compound, symmetry, theory, E_f [eV per atom]
dititanium carbide, Fd-3m, r²SCAN, -0.75
Mg4SnSi3N8, P3m1, r²SCAN, -0.84